- Na2YMoO4(PO4) (space group Ibca): HSE06 theoretical band gap 5.8 eV
- LaYNpO6 (space group P-31c): HSE06 theoretical band gap 3.9 eV